Simulation summary

Formula  Space group  Case  Functional  Result
K3Gd(BH4)6  No. 14  -  r²SCAN  vibrational free energy at 50 K 191 meV atom⁻¹; vibrational free energy at 100 K 189 meV atom⁻¹; vibrational free energy at 200 K 182 meV atom⁻¹; vibrational free energy at 298 K 169 meV atom⁻¹; vibrational free energy at 600 K 111 meV atom⁻¹; vibrational free energy at 1000 K -4 meV atom⁻¹
Ni12Sn3Si  No. 123  -  r²SCAN  Ni-3d N(EF) per eV per Ni atom 0.48; Sn-5s N(EF) per eV per Sn atom 0.004; Sn-5p N(EF) per eV per Sn atom 0.075; Si-3p N(EF) per eV per Si atom 0.076
NbW2Ir3  No. 123  -  WC  D(E) averaged from about 0.2 eV below to about 0.2 eV above EF 0.620 states/eV per atom
RbTbS2(10-14) on top of AlSb(110)  -  -  r2SCAN+rVV10  ideal work of separation (W_sep) 0.50 J/m²; smallest cross-interface atomic separation 2.35 Å; interface dipole potential step ΔV -1.54 eV
Fe2Co2Pd3  No. 160  ε_biax = +0.8% in the (0001) plane  PBEsol+DMFT  max. long-lived d moment (PM state) 2.581 μB; largest instantaneous d-shell magnetic moment 2.814 μB
CuCdBr4  No. 14  -  r2SCAN+U+rVV10  average volume per atom 26.5 A^3/atom
Cmce CoGe2(201) on R3m MoS2(0001)  -  -  r2SCAN+rVV10  smallest cross-interface atomic separation 2.20 Å; interface dipole potential step ΔV 0.00 eV
Hf3RhIr2  No. 123  -  r²SCAN  Hf-5d N(EF) per eV per Hf atom 0.61; Rh-4d N(EF) per eV per Rh atom 0.52; Ir-5d N(EF) per eV per Ir atom 0.46
Cm6HfO12  No. 148  at a temperature of 600 K  r²SCAN  median MFP of heat-carrying phonons 34 nm; median group velocity of heat-carrying phonons 2.3 km/s; τ_median of heat-conducting phonons 12 ps
K3ScCr2S6  No. 12  -  r²SCAN  nearest-neighbour bond length d(Cr–S) 2.47 Å; nearest-neighbour bond length d(Sc–S) 2.59 Å; nearest-neighbour bond length d(K–S) 3.06 Å
rock-salt SrO  No. 225  N substitutional on O (N(O))  r2SCAN, against HSE06's band edges  donor energy level below the bottom of the conduction band 3.59 eV; acceptor ionization energy 2.58 eV; depth of the deepest N level 2.22 eV
PbCd2S3  No. 44  -  GGA-PBEsol  ΔHf -0.51 eV per atom